Simulation summary

| compound | space group | method | remark | result |
|---|---|---|---|---|
| VCr2S4 | Cm | r2SCAN and HSE06 | signs depend on the cell's orientation | piezoelectric strain coefficient (d11) 1.2 pC/N; piezoelectric strain coefficient (d12) 0.7 pC/N; piezoelectric strain coefficient (d13) -1.8 pC/N; piezoelectric strain coefficient (d15) -6.0 pC/N; piezoelectric strain coefficient (d24) -2.2 pC/N; piezoelectric strain coefficient (d26) 1.2 pC/N |
| SrMg2WN4 | Pmn21 | r2SCAN | signs depend on the cell's orientation | piezoelectric strain coefficient (d15) 1.7 pC/N; piezoelectric strain coefficient (d24) 16.4 pC/N; piezoelectric strain coefficient (d31) 5.6 pC/N; piezoelectric strain coefficient (d32) 0.1 pC/N; piezoelectric strain coefficient (d33) -7.4 pC/N |
| MgCaSrSi2O7 | P21 | r2SCAN | signs depend on the cell's orientation | piezoelectric strain coefficient (d14) -2.6 pC/N; piezoelectric strain coefficient (d16) -5.0 pC/N; piezoelectric strain coefficient (d21) -3.4 pC/N; piezoelectric strain coefficient (d22) -2.5 pC/N; piezoelectric strain coefficient (d23) 2.1 pC/N; piezoelectric strain coefficient (d25) 0.9 pC/N |
| MgAg2GeS4 | Pmn21 | r2SCAN | signs depend on the cell's orientation | piezoelectric strain coefficient (d15) -9.2 pC/N; piezoelectric strain coefficient (d24) -15.1 pC/N; piezoelectric strain coefficient (d31) -2.8 pC/N; piezoelectric strain coefficient (d32) -5.2 pC/N; piezoelectric strain coefficient (d33) 7.5 pC/N |
| Al2MgTe3Se | P1 | r2SCAN+rVV10 and r2SCAN | signs depend on the cell's orientation | piezoelectric strain coefficient (d21) -1.0 pC/N; piezoelectric strain coefficient (d22) 1.1 pC/N; piezoelectric strain coefficient (d23) 0.2 pC/N; piezoelectric strain coefficient (d24) -0.9 pC/N; piezoelectric strain coefficient (d25) -4.3 pC/N; piezoelectric strain coefficient (d26) 0.1 pC/N |
| Na3EuC3O9 | Ama2 | r2SCAN and HSE06 | signs depend on the cell's orientation | piezoelectric strain coefficient (d15) -3.7 pC/N; piezoelectric strain coefficient (d24) -6.0 pC/N; piezoelectric strain coefficient (d31) -1.8 pC/N; piezoelectric strain coefficient (d32) -2.9 pC/N; piezoelectric strain coefficient (d33) 3.3 pC/N |
| triclinic bikitaite (LiAlSi2O6·H2O) | - | r2SCAN | signs depend on the cell's orientation | piezoelectric strain coefficient (d11) 3.1 pC/N; piezoelectric strain coefficient (d12) -0.1 pC/N; piezoelectric strain coefficient (d13) -1.6 pC/N; piezoelectric strain coefficient (d14) 2.5 pC/N; piezoelectric strain coefficient (d15) -0.8 pC/N; piezoelectric strain coefficient (d16) -1.1 pC/N |
| Ni2CuTeO6 | P1 | r2SCAN+U and HSE06 | signs depend on the cell's orientation | piezoelectric strain coefficient (d31) -1.1 pC/N; piezoelectric strain coefficient (d32) 1.5 pC/N; piezoelectric strain coefficient (d33) 0.2 pC/N; piezoelectric strain coefficient (d34) -11.8 pC/N; piezoelectric strain coefficient (d35) 1.3 pC/N; piezoelectric strain coefficient (d36) -1.4 pC/N |
| N2H8VOF4 | Pna21 | r2SCAN+U+rVV10 and HSE06 | signs depend on the cell's orientation | piezoelectric strain coefficient (d15) 6.8 pC/N; piezoelectric strain coefficient (d24) 9.7 pC/N; piezoelectric strain coefficient (d31) -0.2 pC/N; piezoelectric strain coefficient (d32) -0.5 pC/N; piezoelectric strain coefficient (d33) 4.6 pC/N |
| Zn2K2Si8O19 | C2 | r2SCAN | signs depend on the cell's orientation | piezoelectric strain coefficient (d14) -2.4 pC/N; piezoelectric strain coefficient (d16) -0.2 pC/N; piezoelectric strain coefficient (d21) -0.7 pC/N; piezoelectric strain coefficient (d22) -3.6 pC/N; piezoelectric strain coefficient (d23) 0.5 pC/N; piezoelectric strain coefficient (d25) -4.1 pC/N |
| Al2GaAs3 | Cc | r2SCAN | signs depend on the cell's orientation | piezoelectric strain coefficient (d31) -0.6 pC/N; piezoelectric strain coefficient (d32) -0.6 pC/N; piezoelectric strain coefficient (d33) 1.2 pC/N; piezoelectric strain coefficient (d35) 0.0 pC/N |
| Zn2Sr2O2SeS | P3m1 | r2SCAN | signs depend on the cell's orientation | piezoelectric strain coefficient (d15) -12.4 pC/N; piezoelectric strain coefficient (d22) 0.7 pC/N; piezoelectric strain coefficient (d31) -4.3 pC/N; piezoelectric strain coefficient (d33) 7.3 pC/N |